First-principles data

1. tetragonal copper nickel oxide CuNiO2 [I4122, #98], +3% biaxial strain in the (100) plane, other dimensions held: MS-B86bl electronic DOS in a window of about ±0.2 eV centered on the Fermi energy 0.651 states/eV per atom
2. (O2)Sb(Cl2)F6 [P-1]: r2SCAN+rVV10 magnitude of the spin contribution to the oxygen magnetic moment in the presence of SOC 0.36 Bohr magnetons
3. SrV2O4Se2 [P21]: r2SCAN meta-GGA (remark: the magnetic order is undecided) maximum on-site magnetic moment 1.06 Bohr magnetons, net magnetization 0.15 T, Fermi-level spin polarization magnitude 95 %, min(E_non-FM) − E_FM 0.0 meV per magnetic atom
4. KTl2BSe3 [P21/m]: r2SCAN+rVV10 shifted to the HSE06 gap refractive index n at 37° from [100] (λ = 589 nm) 2.74, n (λ = 589 nm, E at 44° to c) 3.14, refractive index along the b axis at 589 nm 3.54
5. amorphous B0.46Na0.2Si0.2Ge0.14O1.47: r2SCAN meta-GGA (remark: a learned potential made the glass) static relative permittivity 5.217
6. Ca3WO6 (001) grown on CuCl (110): r2SCAN+rVV10 with HSE06 band edges valence band discontinuity ΔE_v (positive if higher in Ca3WO6) -1.38 eV, conduction band discontinuity ΔE_c (positive if higher in Ca3WO6) 0.87 eV
7. A15 vanadium-gallium(111) [Pm-3n, #223], terminated by half a plane of V over Ga: r2SCAN meta-GGA surface energy γ 2.42 J/m2
8. trigonal ordered In0.5Ga0.5P0.5As0.5 [P3m1, #156]: r2SCAN+D3(BJ) calculated lowest direct bandgap 0.783 eV
9. trigonal cesium indium zinc fluoride CsInZnF6 [P312, #149]: GGA-PBEsol ΔH_f -2.55 eV atom⁻¹
10. Cu3TaS4 (100) covered by TlBr (100): r2SCAN+rVV10 shortest nearest-neighbor distance across the interface 2.36 Å
11. monoclinic Y-Ir-Sn compound Y2Ir2Sn [C2/c, #15]: r2SCAN+rVV10 bulk elastic modulus 124 GPa
12. B1 magnesium oxide, complex formed by F on the O site and N on the O site (F_O–N_O): HSE06 hybrid DFT (remark: F_O–N_O(+4) may not be converged) metastable charge-state transition level (+4/+3) referenced to the VBM 0.22 eV, metastable charge-state transition level (+4/+3) under the CBM 6.32 eV
13. cubic Co-Ni compound Co7Ni [Fm-3m, #225]: r2SCAN + SOC total spin magnetisation (μ₀M_spin) 1.85 T
14. trigonal LaY2NC2 [P-3m1, #164], +2% biaxial strain in the (0001) plane, other dimensions held: GGA-PBEsol lowest zone-center optical phonon frequency (negative if imaginary) 101.5 cm⁻¹
15. cubic lanthanum antimonide La3Sb [Pm-3m, #221], neutral interstitial Sb (Sb_i), 32-atom cell: r2SCAN+SOC electronic DOS in a window of about ±0.4 eV centered on the Fermi energy 1.040 states/eV per atom
16. orthorhombic Ag2GeO3 (silver metagermanate) [P212121, #19], temperature: 300: Boltzmann equation in the hybrid HSE06 direction-averaged lattice thermal conductivity κ_lat at 300 K from the HSE06 phonon BTE 1.16 W/(m K), smallest eigenvalue of κ_lat (HSE06, phonon BTE, T = 300 K) 0.91 W/(m K), κ_L anisotropy (max/min) at 300 K from the HSE06 phonon BTE 1.51, mean frequency-normalised phonon linewidth at 300 K from HSE06 Boltzmann transport 4.87 %, relative coherence contribution to the lattice thermal conductivity at 300 K (BTE, HSE06) 32.45 %
17. orthorhombic La-Mg-Rh compound LaMg2Rh [Cmcm, #63]: r2SCAN meta-GGA elastic constant C44 30.0 GPa, elastic constant C55 42.4 GPa, elastic constant C66 10.9 GPa
18. Hf4NiIr [I422]: r2SCAN meta-GGA site-projected magnetic moment of Hf 0.04 Bohr magnetons, site-projected magnetic moment of Ni 0.08 Bohr magnetons, site-projected magnetic moment of Ir 0.04 Bohr magnetons
19. triclinic SrC2 (strontium carbide) [P-1, #2], started as P-1 (form 2): GGA-PBEsol static relative permittivity 9.3
20. tetragonal Cu-Zn-Al compound Cu12ZnAl3 [P4/mmm, #123]: r2SCAN meta-GGA free-carrier plasma energy without interband screening 8.34 eV, minimum principal-axis bare plasma energy ħω_p,min 8.07 eV, first (lowest) plasmon energy 13.20 eV, −ε_1/ε_2 at 633 nm 4.7, solar-weighted absorptance of an optically thick sample 20 %, T_vis of a 10 nm film 56 %
21. monoclinic ordered Ag2FeSnSe3.5S0.5 [Pm, #6], at 4 GPa: PBEsol+DMFT maximum dynamically screened moment of a d shell in the paramagnetic state 3.231 Bohr magnetons, largest instantaneous d-shell moment m_inst 3.314 Bohr magnetons
22. monoclinic LaCO [C2/m, #12]: r2SCAN meta-GGA rms displacement u_rms of La along [100] at T = 298 K 0.072 Å, rms displacement u_rms of La along [010] at T = 298 K 0.075 Å, rms displacement of La along c at 298 K 0.081 Å, rms displacement u_rms of C along [100] at T = 298 K 0.108 Å, rms displacement u_rms of C along [010] at T = 298 K 0.127 Å, rms displacement of C along c at 298 K 0.097 Å
23. Na2AgNiF6 [P21/c]: r2SCAN+U electron DOS effective mass 3.7 m_e, N_c at 300 K 1.8e+20 cm⁻³, energy difference from the first conduction band to the next with the same spin 0.00 eV, exchange splitting between the conduction band minima of the two spin channels 3.69 eV, effective mass of holes 1.8 m_e, hole density-of-states effective mass 1.5 m_e
24. Zr5Ge3O [P63/mcm]: r2SCAN meta-GGA free-carrier plasma energy without interband screening 3.02 eV, minimum principal-axis bare plasma energy ħω_p,min 2.41 eV, first (lowest) plasmon energy 17.47 eV, solar-weighted absorptance of an optically thick sample 49 %, T_vis of a 10 nm film 27 %, hyperbolic window width 0.00 eV